First-principles data

DFT (r2SCAN) gives Nb3TaLi4O12 (space group R3) a S11 + S12 at 0 K of 4.47 1/TPa, a s13(0 K) of -1.25 1/TPa and a s33(0 K) of 4.80 1/TPa. DFT (r2SCAN) predicts that AsPO5 (space group P212121) has a s11(0 K) of 4.15 1/TPa, a s22(0 K) of 12.7 1/TPa, a s33(0 K) of 8.28 1/TPa, a s12(0 K) of -1.16 1/TPa, a s13(0 K) of -1.22 1/TPa and a s23(0 K) of -5.77 1/TPa. DFT (r2SCAN) predicts that delta-Al3Ni2 has a S11 + S12 at 0 K of 3.20 1/TPa, a s13(0 K) of -0.75 1/TPa and a s33(0 K) of 3.65 1/TPa. DFT (r2SCAN) gives Zr3GeO8 (space group I-42m) a S11 + S12 at 0 K of 2.01 1/TPa, a s13(0 K) of -0.70 1/TPa and a s33(0 K) of 3.52 1/TPa. DFT (r2SCAN) predicts that tetragonal Ta (space group P4_2/mnm) has a S11 + S12 at 0 K of 3.34 1/TPa, a s13(0 K) of -1.63 1/TPa and a s33(0 K) of 4.76 1/TPa. DFT (r2SCAN) gives Lu2CaO4 (space group Pnma) a s11(0 K) of 6.29 1/TPa, a s22(0 K) of 3.79 1/TPa, a s33(0 K) of 4.40 1/TPa, a s12(0 K) of -1.28 1/TPa, a s13(0 K) of -0.93 1/TPa and a s23(0 K) of -0.94 1/TPa. DFT (r2SCAN) predicts that zircon-type VLuO4 (space group I4_1/amd) has a S11 + S12 at 0 K of 3.71 1/TPa, a s13(0 K) of -1.09 1/TPa and a s33(0 K) of 3.78 1/TPa. DFT (r2SCAN) gives apatite-type Sr10P6O24S a S11 + S12 at 0 K of 7.64 1/TPa, a s13(0 K) of -2.66 1/TPa and a s33(0 K) of 8.65 1/TPa.